Calculated properties

Calculations on Ag2 Al1 F8 Na1 (C2/m) with r2SCAN meta-GGA yield a magnetization M of 0.00 Bohr magnetons per atom.